When nickel substituting for iron in tetragonal MnFeCo$_{2}$ (space group P4/mmm) (12.5% Ni doping) is calculated with PBEsol+DMFT, the largest persistent d-electron local moment in the paramagnet is 3.340 Bohr magnetons and the maximum equal-time d-shell moment is 3.547 Bohr magnetons.
We ran PBEsol+DMFT on orthorhombic HfCoGa$_{2}$ (space group Cmcm) and found that its largest persistent d-electron local moment in the paramagnet is 0.114 Bohr magnetons, its maximum equal-time d-shell moment is 1.397 Bohr magnetons and its quasiparticle mass enhancement factor m*/m$_{b}$ is 1.202.
When CoReSe4 (space group Cmmm) is calculated with PBEsol+DMFT, the largest persistent d-electron local moment in the paramagnet is 0.253 Bohr magnetons, the maximum equal-time d-shell moment is 1.350 Bohr magnetons and the quasiparticle mass enhancement factor m*/m$_{b}$ is 1.138.
When marcasite-type ruthenium dinitride is calculated with PBEsol+DMFT, the largest persistent d-electron local moment in the paramagnet is 0.117 Bohr magnetons, the maximum equal-time d-shell moment is 1.464 Bohr magnetons and the quasiparticle mass enhancement factor m*/m$_{b}$ is 1.184.
We ran PBEsol+DMFT on tetragonal CuMn$_{2}$InTe$_{4}$ (space group I$\bar{4}$2m) and found that its largest persistent d-electron local moment in the paramagnet is 4.811 Bohr magnetons and its maximum equal-time d-shell moment is 4.832 Bohr magnetons.
We ran PBEsol+DMFT on tetragonal TiPd$_{3}$Zn$_{2}$ (space group P4/mmm) and found that its largest persistent d-electron local moment in the paramagnet is 0.389 Bohr magnetons and its maximum equal-time d-shell moment is 1.690 Bohr magnetons.
We ran PBEsol+DMFT on Ca2MgRh2 (space group Immm) and found that its largest persistent d-electron local moment in the paramagnet is 0.047 Bohr magnetons, its maximum equal-time d-shell moment is 0.939 Bohr magnetons and its quasiparticle mass enhancement factor m*/m$_{b}$ is 1.073.
We ran PBEsol+DMFT on D022 niobium trialuminide and found that its largest persistent d-electron local moment in the paramagnet is 0.069 Bohr magnetons, its maximum equal-time d-shell moment is 1.699 Bohr magnetons and its quasiparticle mass enhancement factor m*/m$_{b}$ is 1.081.
We ran PBEsol+DMFT on tetragonal MgCo$_{2}$In (space group P4/mmm) and found that its largest persistent d-electron local moment in the paramagnet is 0.298 Bohr magnetons, its maximum equal-time d-shell moment is 1.376 Bohr magnetons and its quasiparticle mass enhancement factor m*/m$_{b}$ is 1.729.
We ran PBEsol+DMFT on a (1 0 0)-oriented surface of kullerudite (nickel diselenide) (film thickness 7.3 Å) and found that its largest persistent d-electron local moment in the paramagnet is 0.343 Bohr magnetons, its maximum equal-time d-shell moment is 1.083 Bohr magnetons and its quasiparticle mass enhancement factor m*/m$_{b}$ is 1.620.
We ran PBEsol+DMFT on MnCoZn2 (space group P4mm) and found that its largest persistent d-electron local moment in the paramagnet is 3.012 Bohr magnetons and its maximum equal-time d-shell moment is 3.303 Bohr magnetons.
When CaLaFe2O6 (space group Pmn21) is calculated with PBEsol+DMFT, the largest persistent d-electron local moment in the paramagnet is 4.165 Bohr magnetons and the maximum equal-time d-shell moment is 4.268 Bohr magnetons.
We ran PBEsol+DMFT on monoclinic CoCu$_{6}$ (space group C2/m) and found that its largest persistent d-electron local moment in the paramagnet is 0.988 Bohr magnetons, its maximum equal-time d-shell moment is 1.606 Bohr magnetons and its quasiparticle mass enhancement factor m*/m$_{b}$ is 2.339.
We ran PBEsol+DMFT on tetragonal Co$_{4}$Ni$_{4}$N (space group I4/mmm) ([001] axis strained uniaxially by +2.4%) and found that its largest persistent d-electron local moment in the paramagnet is 0.765 Bohr magnetons, its maximum equal-time d-shell moment is 1.599 Bohr magnetons and its quasiparticle mass enhancement factor m*/m$_{b}$ is 2.458.
When dinickel orthosilicate spinel (+3% isotropic strain within the (001) plane) is calculated with PBEsol+DMFT, the largest persistent d-electron local moment in the paramagnet is 1.884 Bohr magnetons and the maximum equal-time d-shell moment is 1.915 Bohr magnetons.
We ran PBEsol+DMFT on triclinic copper(II) orthovanadate (Cu$_{3}$V$_{2}$O$_{8}$) (space group P$\bar{1}$) and found that its largest persistent d-electron local moment in the paramagnet is 0.833 Bohr magnetons and its maximum equal-time d-shell moment is 0.938 Bohr magnetons.
When tetragonal Mo$_{5}$NbRh$_{2}$ (space group P$\bar{4}$m2) (keeping the Ta$_{5}$NbRh$_{2}$ lattice) is calculated with PBEsol+DMFT, the largest persistent d-electron local moment in the paramagnet is 0.195 Bohr magnetons, the maximum equal-time d-shell moment is 1.817 Bohr magnetons and the quasiparticle mass enhancement factor m*/m$_{b}$ is 1.190.
When monoclinic Cr$_{2}$AlInSe$_{6}$ (space group Cm) is calculated with PBEsol+DMFT, the largest persistent d-electron local moment in the paramagnet is 3.284 Bohr magnetons and the maximum equal-time d-shell moment is 3.475 Bohr magnetons.
When rhombohedral Cr$_{2}$Co$_{3}$Sn$_{2}$ (space group R3m) is calculated with PBEsol+DMFT, the largest persistent d-electron local moment in the paramagnet is 3.308 Bohr magnetons and the maximum equal-time d-shell moment is 3.609 Bohr magnetons.
We ran PBEsol+DMFT on a sheet of monoclinic Ti$_{2}$MnTe$_{6}$ (space group C2/m) (layer number N = 1) and found that its largest persistent d-electron local moment in the paramagnet is 3.192 Bohr magnetons and its maximum equal-time d-shell moment is 3.405 Bohr magnetons.
We ran PBEsol+DMFT on tetragonal CoNi$_{3}$ (space group I4/mmm) and found that its largest persistent d-electron local moment in the paramagnet is 1.314 Bohr magnetons, its maximum equal-time d-shell moment is 1.763 Bohr magnetons and its quasiparticle mass enhancement factor m*/m$_{b}$ is 2.700.
We ran PBEsol+DMFT on trigonal Co$_{2}$NiAg$_{3}$ (space group P3m1) and found that its largest persistent d-electron local moment in the paramagnet is 1.566 Bohr magnetons and its maximum equal-time d-shell moment is 1.845 Bohr magnetons.
We ran PBEsol+DMFT on tetragonal NbCrN (space group P4/nmm) (under +3% shear between [100] and [001]) and found that its largest persistent d-electron local moment in the paramagnet is 0.140 Bohr magnetons, its maximum equal-time d-shell moment is 1.916 Bohr magnetons and its quasiparticle mass enhancement factor m*/m$_{b}$ is 1.225.
We ran PBEsol+DMFT on alpha-MnMoO4-type CrVO4 (space group C2/m) (at 1.5 GPa) and found that its largest persistent d-electron local moment in the paramagnet is 2.865 Bohr magnetons and its maximum equal-time d-shell moment is 3.027 Bohr magnetons.
We ran PBEsol+DMFT on tetragonal FeAu$_{9}$Cu$_{2}$ (space group P4/mmm) and found that its largest persistent d-electron local moment in the paramagnet is 2.820 Bohr magnetons and its maximum equal-time d-shell moment is 2.897 Bohr magnetons.
We ran PBEsol+DMFT on the (100) surface of CoPt3Ni2 (space group C2/m) (12.9 Å film) and found that its largest persistent d-electron local moment in the paramagnet is 1.597 Bohr magnetons, its maximum equal-time d-shell moment is 1.924 Bohr magnetons and its quasiparticle mass enhancement factor m*/m$_{b}$ is 2.923.
When a (1 1 0)-oriented cubic MoMn$_{2}$Ga surface (space group Fm$\bar{3}$m) (film thickness 4.1 Å) is calculated with PBEsol+DMFT, the largest persistent d-electron local moment in the paramagnet is 3.335 Bohr magnetons and the maximum equal-time d-shell moment is 3.542 Bohr magnetons.
We ran PBEsol+DMFT on Rh substituting for Pt (site 1 of 2) in TiSnPt2S8 (space group P2/m) (1 in 4) and found that its largest persistent d-electron local moment in the paramagnet is 0.078 Bohr magnetons and its maximum equal-time d-shell moment is 1.430 Bohr magnetons.
We ran PBEsol+DMFT on a neutral vacant vanadium site in monoclinic Hf$_{2}$NbVN$_{4}$ (space group Cm) (calculated in a cell of 32 atoms) and found that its largest persistent d-electron local moment in the paramagnet is 0.494 Bohr magnetons and its maximum equal-time d-shell moment is 1.791 Bohr magnetons.
When trigonal NbSnS$_{2}$Se$_{2}$ (space group P$\bar{3}$m1) (-0.5% isotropic strain within the (0001) plane) is calculated with PBEsol+DMFT, the largest persistent d-electron local moment in the paramagnet is 0.194 Bohr magnetons, the maximum equal-time d-shell moment is 1.711 Bohr magnetons and the quasiparticle mass enhancement factor m*/m$_{b}$ is 1.149.
When monoclinic FeCoB$_{2}$ (space group P2$_{1}$/m) (ordered P21/m structure with 40% unlike-atom pairs) is calculated with PBEsol+DMFT, the largest persistent d-electron local moment in the paramagnet is 0.521 Bohr magnetons, the maximum equal-time d-shell moment is 1.739 Bohr magnetons and the quasiparticle mass enhancement factor m*/m$_{b}$ is 1.766.
We ran PBEsol+DMFT on monoclinic CoTe$_{5}$ (space group P2/m) (under 3 GPa) and found that its largest persistent d-electron local moment in the paramagnet is 0.307 Bohr magnetons, its maximum equal-time d-shell moment is 1.345 Bohr magnetons and its quasiparticle mass enhancement factor m*/m$_{b}$ is 1.252.